formula  space group  case  functional  remark  result
F-43m AlAs(100) on I-42d MgGeP2(001), fit 2  -  -  r2SCAN+rVV10  not checked against measurements  valence band step from MgGeP₂ to AlAs 0.08 eV; conduction band step from MgGeP₂ to AlAs 0.07 eV
Ni₂Ga  P6₃/mmc, No. 194  (112̄1) surface plane, no spin  DFT (r2SCAN)  -  specific surface energy 2.03 J/m²